Simulation summary

We ran DFT-r2SCAN on Ag2CdSiSe4 (#121) and found that its powder d is 17.6 pm/V, its largest d with pump and harmonic polarised alike is 24.1 pm/V and its Miller ratio is 0.073 pm/V. We ran DFT-r2SCAN on AgCd2InS4 (silver cadmium indium sulfide) (#121) and found that its powder d is 11.0 pm/V, its largest d with pump and harmonic polarised alike is 15.0 pm/V and its Miller ratio is 0.089 pm/V. When Ag2MgSiSe4 (I-42m) is calculated with DFT-r2SCAN, the powder d is 8.30 pm/V, the largest d with pump and harmonic polarised alike is 11.3 pm/V and the Miller ratio is 0.057 pm/V. When BaAg2HfS4 (barium silver hafnium sulfide) (#23) is calculated with DFT-r2SCAN, the powder d is 8.22 pm/V, the largest d with pump and harmonic polarised alike is 11.2 pm/V and the Miller ratio is 0.061 pm/V. When rubidium beryllium borate fluoride (RbBe2(BO3)F2) (#155) is calculated with DFT-r2SCAN, the powder d is 0.36 pm/V, the largest d with pump and harmonic polarised alike is 0.52 pm/V and the Miller ratio is 0.229 pm/V. When Na(CH4ON2)Cl·H2O (C2) is calculated with DFT-r2SCAN, the powder d is 0.36 pm/V, the largest d with pump and harmonic polarised alike is 0.57 pm/V and the Miller ratio is 0.160 pm/V. When molybdic anhydride (MoO3) (#33) is calculated with DFT-r2SCAN, the powder d is 4.68 pm/V, the largest d with pump and harmonic polarised alike is 11.4 pm/V and the Miller ratio is 0.059 pm/V. When Y3ScO6 (yttrium scandium oxide) (#36) is calculated with DFT-r2SCAN, the powder d is 2.79 pm/V, the largest d with pump and harmonic polarised alike is 4.28 pm/V and the Miller ratio is 0.100 pm/V.